DFT results

PBE run on tetragonal FeSrSiO2 in #123 (remark: another spin order may be lower) finished: magnetic moment = 2.55 μB/formula unit
PBE+U run on trigonal Mn5Sr2Ba3O15 in #164 (remark: another spin order may be lower) finished: magnetic moment = 3.0 μB/formula unit
r2SCAN+rVV10 run on KYThTiO6 in P4/nmm finished: magnetic moment = 0.00 μB/formula unit
r2SCAN+U run on KCo2O3 in Cc finished: magnetic moment = 1.00 μB/formula unit
LDA run on monoclinic Ni2CoPt6Cd3 in #12 (remark: another spin order may be lower) finished: magnetic moment = 3.97 μB/formula unit
r2SCAN+U run on Nb2VO6 in P42/mnm finished: magnetic moment = 0.00 μB/formula unit
HSE06+D3 run on cubic BiYBa2O6 in #225 finished: magnetic moment = 0.00 μB/formula unit
r2SCAN run on cubic BeNb6Ti in #200 finished: magnetic moment = 0.00 μB/formula unit